1. Mo₂PtNi [P2/m]: optB88-vdW unit cell volume 58.39 Å³, number of formula units Z 1
2. HfZnSi [Pnma]: r²SCAN volume of the unit cell (Z = 4) 190.2 Å³
3. Ga₄SiGe₃O₁₄ [R-3m]: r²SCAN unit-cell volume (hexagonal axes) 617.7 Å³, number of atoms in the cell 66, volume per atom 9.360 Å³
4. SrCuInS₃ [Cmcm]: HSE cell volume 500.4 Å³, number of formula units Z 4